First-principles data

formula  space group  case  functional  remark  result
cubic perovskite cesium magnesium fluoride  -  hole carriers  HSE06 with spin–orbit coupling  -  Seebeck coefficient at 900 K (doping 1e+18 per cm³) 866 μV/K; Seebeck coefficient at 900 K (doping 1e+19 per cm³) 668 μV/K; Seebeck coefficient at 900 K (doping 1e+20 per cm³) 470 μV/K; Seebeck coefficient at 900 K (doping 1e+21 per cm³) 274 μV/K
orthorhombic Bi₂OS₂  Cmc2₁, orthorhombic  hole carriers  r²SCAN with spin–orbit coupling  The undoped crystal's own electrons and holes change the coefficient by 10 μV/K or more up to 10¹⁸ per cm³ at 900 K, and the second set's often at heavier doping and lower temperature too. Those values hang on the gap, and on giving electrons and holes the same relaxation time. r2SCAN usually makes a gap too narrow. HSE06 gives these bands a gap of 1.29 eV  Seebeck coefficient at 900 K (doping 1e+18 per cm³) 602 μV/K; Seebeck coefficient at 900 K (doping 1e+19 per cm³) 460 μV/K; Seebeck coefficient at 900 K (doping 1e+20 per cm³) 268 μV/K; Seebeck coefficient at 900 K (doping 1e+21 per cm³) 110 μV/K
monoclinic AgGa(SeO₄)₂  C2/m, monoclinic  CB electrons  HSE06 with spin–orbit coupling  -  Seebeck coefficient at 900 K (doping 1e+18 per cm³) -527 μV/K; Seebeck coefficient at 900 K (doping 1e+19 per cm³) -330 μV/K; Seebeck coefficient at 900 K (doping 1e+20 per cm³) -150 μV/K
elpasolite Cs₂KBiF₆  -  hole carriers  HSE06 with spin–orbit coupling  -  Seebeck coefficient at 900 K (doping 1e+18 per cm³) 788 μV/K; Seebeck coefficient at 900 K (doping 1e+19 per cm³) 590 μV/K; Seebeck coefficient at 900 K (doping 1e+20 per cm³) 390 μV/K; Seebeck coefficient at 900 K (doping 1e+21 per cm³) 186 μV/K
Sr2LaGaO5  Fmmm  holes  HSE06 with spin–orbit coupling  -  Seebeck coefficient at 900 K (doping 1e+18 per cm³) 762 μV/K; Seebeck coefficient at 900 K (doping 1e+19 per cm³) 564 μV/K; Seebeck coefficient at 900 K (doping 1e+20 per cm³) 367 μV/K; Seebeck coefficient at 900 K (doping 1e+21 per cm³) 184 μV/K
HP-clinoenstatite magnesium metasilicate  -  CB electrons  HSE06 with spin–orbit coupling  -  Seebeck coefficient at 900 K (doping 1e+18 per cm³) -524 μV/K; Seebeck coefficient at 900 K (doping 1e+19 per cm³) -328 μV/K; Seebeck coefficient at 900 K (doping 1e+20 per cm³) -148 μV/K
chalcopyrite CuGaTe2  I-42d  electrons  HSE06 with spin–orbit coupling  -  Seebeck coefficient at 900 K (doping 1e+18 per cm³) -614 μV/K; Seebeck coefficient at 900 K (doping 1e+19 per cm³) -421 μV/K; Seebeck coefficient at 900 K (doping 1e+20 per cm³) -246 μV/K; Seebeck coefficient at 900 K (doping 1e+21 per cm³) -112 μV/K
Cu4TiTe4  I-42m  electrons  r²SCAN with spin–orbit coupling  The undoped crystal's own electrons and holes change the coefficient by 10 μV/K or more up to 10¹⁹ per cm³ at 900 K, and the second set's often at heavier doping and lower temperature too. Those values hang on the gap, and on giving electrons and holes the same relaxation time. r2SCAN usually makes a gap too narrow. HSE06 gives these bands a gap of 1.47 eV  Seebeck coefficient at 900 K (doping 1e+18 per cm³) -183 μV/K; Seebeck coefficient at 900 K (doping 1e+19 per cm³) -542 μV/K; Seebeck coefficient at 900 K (doping 1e+20 per cm³) -370 μV/K; Seebeck coefficient at 900 K (doping 1e+21 per cm³) -190 μV/K
monoclinic Cu₂Al₂Te₃Se  C2, monoclinic  hole carriers  HSE06 with spin–orbit coupling  -  Seebeck coefficient at 900 K (doping 1e+18 per cm³) 646 μV/K; Seebeck coefficient at 900 K (doping 1e+19 per cm³) 449 μV/K; Seebeck coefficient at 900 K (doping 1e+20 per cm³) 262 μV/K; Seebeck coefficient at 900 K (doping 1e+21 per cm³) 118 μV/K
Ga2TeSe2  Cc  electrons  r²SCAN with spin–orbit coupling  -  Seebeck coefficient at 900 K (doping 1e+18 per cm³) -648 μV/K; Seebeck coefficient at 900 K (doping 1e+19 per cm³) -452 μV/K; Seebeck coefficient at 900 K (doping 1e+20 per cm³) -272 μV/K; Seebeck coefficient at 900 K (doping 1e+21 per cm³) -140 μV/K